crystal, symmetry, functional, remark, magnetic moment [μB per formula unit]
Cu2Mg3O5, "C2/m, no. 12", r²SCAN+U, -, 0.00
PrFe2Si2, "I4/mmm, no. 139", PBEsol+SOC, "doubtful: the run may have ended in a false, metastable or unconverged electronic or spin state", 0.03
alpha-hafnium tetrafluoride, -, r²SCAN, -, 0.00
Tb2Mn3CoSi4, "C222, no. 21", GGA-PBEsol, another spin order may be lower, 16.77
Ruddlesden-Popper K3Ni2F7, -, r²SCAN+U, -, 0.00
Ba2PtCu, "R3m, no. 160", r²SCAN, -, 0.00
NiIr4, I4/m, r²SCAN, -, 1.2
ScMnFe4Si4, "Pmc21, no. 26", r²SCAN, -, 0.00